DFT results

Q: What does r2SCAN meta-GGA give for cubic Cu (space group Fm-3m)?
A: The centre of the filled Cu d states is -3.04 eV.

Q: What does r2SCAN meta-GGA give for orthorhombic Li2MgTeSe4 (space group Imma)?
A: The energy above hull is 40 meV/atom, the cohesive energy is 3.04 eV/atom, the density is 4.63 g/cm³ and the formation energy with spin-orbit coupling is -0.875 eV/atom.

Task: estimate the HSE06 with spin–orbit coupling result for orthorhombic AgInTeSe (space group I2_12_12_1).
Answer: undoped conductivity over relaxation time (a, 600 K) 0.0013 ×10¹⁸ per Ω m s, undoped conductivity over relaxation time (a, 900 K) 0.033 ×10¹⁸ per Ω m s, undoped conductivity over relaxation time (b, 600 K) 0.0012 ×10¹⁸ per Ω m s, undoped conductivity over relaxation time (b, 900 K) 0.030 ×10¹⁸ per Ω m s, undoped conductivity over relaxation time (c, 600 K) 0.0013 ×10¹⁸ per Ω m s and undoped conductivity over relaxation time (c, 900 K) 0.033 ×10¹⁸ per Ω m s

Task: estimate the r2SCAN+rVV10 result for melt-quenched amorphous Al0.76Zr0.24O1.62 (remark: a learned potential made the glass; this method failed its lab check; its conductivities tend to be low).
Answer: Allen-Feldman thermal conductivity (100 K) 0.487 W/(m K), Allen-Feldman thermal conductivity (150 K) 0.756 W/(m K), Allen-Feldman thermal conductivity (200 K) 0.964 W/(m K), Allen-Feldman thermal conductivity (250 K) 1.12 W/(m K), Allen-Feldman thermal conductivity (400 K) 1.38 W/(m K) and Allen-Feldman thermal conductivity (500 K) 1.47 W/(m K)

Task: estimate the r2SCAN meta-GGA result for Sr2GaSn2 (space group C2/m).
Answer: elastic constant (C11) 57.8 GPa, elastic constant (C12) 28.9 GPa, elastic constant (C13) 14.8 GPa, elastic constant (C22) 63.6 GPa, elastic constant (C23) 26.2 GPa and elastic constant (C33) 84.0 GPa

Task: estimate the r2SCAN meta-GGA result for orthorhombic Cu4S3Br (space group Pmn2_1).
Answer: volume 18.6 Å³/atom

Q: What does r2SCAN meta-GGA give for monoclinic CuZnSe2 (space group Cm)?
A: The interband ε2 (0.5 eV) is 32, the interband ε2 (0.75 eV) is 16, the interband ε2 (1 eV) is 9.4, the interband ε2 (1.25 eV) is 5.6, the interband ε2 (1.5 eV) is 2.9 and the interband ε2 (2 eV) is 1.1.

Q: What does PBEsol+D3(BJ) give for cubic CaCd3 (space group Pm-3m) (lattice fixed to that of CaIn3)?
A: The density of states within about 0.2 eV of the Fermi level is 0.570 states/eV per atom and the mean Fermi velocity is 8.022 10⁵ m/s.

Task: estimate the r2SCAN+rVV10 result for tetragonal AgIn3P2Se2 (space group P-4m2).
Answer: rms displacement at 298 K (Se, c) 0.118 Å and rms displacement at 298 K (Se, perpendicular to c) 0.151 Å

Task: estimate the r2SCAN meta-GGA result for tetragonal CuFeO (space group P4/nmm).
Answer: volume 10.3 Å³/atom

Q: What does r2SCAN with HSE06 band edges give for a Se vacancy in trigonal ordered MgSe0.5S0.5 (space group P3m1) (in the growth environment that most promotes this defect)?
A: The formation energy with Fermi level at valence band top (charge +2) is -2.65 eV, the formation energy with Fermi level at valence band top (charge +1) is -0.70 eV, the formation energy with Fermi level at valence band top (charge 0) is 1.49 eV, the formation energy with Fermi level at valence band top (charge -1) is 5.47 eV and the formation energy with Fermi level at valence band top (charge -2) is 10.10 eV.

Task: estimate the r2SCAN+rVV10 result for orthorhombic Rb2PdSe2 (space group Immm).
Answer: energy above hull 0.0 meV/atom, cohesive energy 3.35 eV/atom and density 5.02 g/cm³

Task: estimate the r2SCAN meta-GGA result for Ca6EuO(PO4)4 (space group R-3m).
Answer: distance to the next valence band of its spin 0.01 eV

Task: estimate the r2SCAN meta-GGA result for D019 Co3Pt.
Answer: bulk modulus 229 GPa

Task: estimate the strained cells' levels (r2SCAN, without spin-orbit coupling) result for rhombohedral LiGa6Si (space group R-3m) (temperature: 900, bands: hse06, carriers: holes, doping: 19).
Answer: holes' deformation potential 1.6 eV

Q: What does DFT (PBEsol) give for NiAs-type TiSe ((11-20) plane strained biaxially by +2%, remaining dimensions unchanged)?
A: The lowest optical phonon at the zone centre (negative if imaginary) is 162.7 cm⁻¹.